With non-SCC DFTB (tight binding), we obtain for SiC (P63/mmc) a volume of the unit cell of 46.02 Å³ and a number of formula units Z of 2.

Calculations on Mg2ZnAs2 (I4/mmm) with DFT (PBEsol) yield a conventional cell volume (Z = 2) of 228.6 Å³.

With DFT (PBEsol), we obtain for Li3Hg (Pm-3m) a conventional cell volume of 68.29 Å³ and a number of atoms in the cell of 4.

With r2SCAN meta-GGA, we obtain for InSn4Bi (C2/m) a volume of the unit cell (24 atoms) of 691.9 Å³.

Calculations on Rh4TlAs3 (Imm2) with r2SCAN meta-GGA yield a conventional cell volume of 266.6 Å³ and a number of atoms in the cell of 16.

Calculations on MgIn (Pm-3m) with WC yield a volume of the conventional unit cell (Z = 1) of 45.25 Å³ and a volume per atom of 22.63 Å³.

With PET-OMat-S+D3(BJ) (machine-learned potential), we obtain for AlGa2Se3 (P-1) a unit cell volume of 295.4 Å³ and a number of atoms in the cell of 12.

With DFT (PBEsol), we obtain for BeSnP2 (I-42d) a volume of the conventional unit cell (16 atoms) of 312.3 Å³.

With DFT (PBE), we obtain for Cu2As (P4/nmm) a unit cell volume (Z = 2) of 86.64 Å³ and a volume per atom of 14.44 Å³.

With r2SCAN meta-GGA, we obtain for Be2BrF3 (C2) a cell volume V of 192.2 Å³ and a number of atoms in the cell of 12.

With r2SCAN+rVV10, we obtain for Ca8Bi5I (I-4) a unit cell volume of 892.1 Å³ and a number of formula units Z of 2.

Calculations on Ta3GaAl (Cmmm) with r2SCAN+rVV10 yield a volume of the conventional unit cell of 329.2 Å³ and a number of atoms in the cell of 20.